Simulation summary

Task: estimate the r2SCAN result for HfNbC2 [P4/mmm] (remark: doubtful: it includes the strain energy of another functional's geometry).
Answer: energy of mixing from HfC and NbC in the Fm-3m structure -10.74 meV/atom